Calculated properties

Al4BAs3Sb2 (space group Cm) (in the Ga4BAs3Sb2 lattice) was studied in PBEsol, where its lowest zone-center optical phonon frequency (negative if imaginary) equals 59.87 cm^-1.
RbKNaBi (space group P63mc) was studied in LDA, where its lowest zone-center optical phonon frequency (negative if imaginary) equals 30.02 cm^-1.
CdI2-type HfSe2 ((0001) biaxial strain, ε = -1.2%) was studied in r2SCAN+D3(BJ), where its lowest zone-center optical phonon frequency (negative if imaginary) equals 106.0 cm^-1, its κ_l,avg (300 K) equals 9.605 W/m·K, its κ_L perpendicular to c at 300 K equals 13.47 W/m·K and its directionally averaged lattice thermal conductivity at 300 K without isotope scattering equals 9.723 W/m·K.
gamma-CuTi (space group P4/nmm) was studied in LDA, where its lowest zone-center optical phonon frequency (negative if imaginary) equals 194.9 cm^-1.
Within PBEsol, CoTi2Ge (space group F-43m) is found to have a lowest zone-center optical phonon frequency (negative if imaginary) of 179.0 cm^-1.
Within rVV10, C8H7SbO2 (space group P21) is found to have a lowest zone-center optical phonon frequency (negative if imaginary) of 22.57 cm^-1.
TaTiSn2C4 (space group P3m1) was studied in PET-OMat-S (machine-learned potential), where its lowest zone-center optical phonon frequency (negative if imaginary) equals 41.99 cm^-1.
MoTiSi2C4 (space group P3m1) (at 4 GPa) was studied in HSE06, where its lowest zone-center optical phonon frequency (negative if imaginary) equals 106.8 cm^-1.
Within LDA, MnK2Cl4Br2 (space group I4/mmm) is found to have a lowest zone-center optical phonon frequency (negative if imaginary) of -27.89 cm^-1.
Within PET-OMat-S (machine-learned potential), Ag2CdI4 (space group P-42m) is found to have a lowest zone-center optical phonon frequency (negative if imaginary) of 27.66 cm^-1.
Co2RhTi (space group I4/mmm) (at 4.5 GPa) was studied in HSE06, where its lowest zone-center optical phonon frequency (negative if imaginary) equals 95.94 cm^-1.
Re7V (space group P4/mmm) was studied in HSE12, where its lowest zone-center optical phonon frequency (negative if imaginary) equals -33.61 cm^-1.